DFT results

| Crystal | Space group | Functional | Result |
|---|---|---|---|
| Ag2CaGa | R-3m, rhombohedral | r²SCAN | main component V_zz of the EFG tensor at Ca -1.27 ×10²¹ V/m²; quadrupole asymmetry parameter for calcium 0.00; magnitude of the Ca quadrupole coupling constant 1.26 MHz; position of the highest-frequency peak in the calcium NQR spectrum 0.269 MHz; main component V_zz of the EFG tensor at Ag 11.3 ×10²¹ V/m²; quadrupole asymmetry parameter for silver 0.00 |
| Cd3In2S6 | R3 | r²SCAN+rVV10 | main component V_zz of the EFG tensor at Cd -7.90 ×10²¹ V/m²; quadrupole asymmetry parameter for cadmium 0.31 |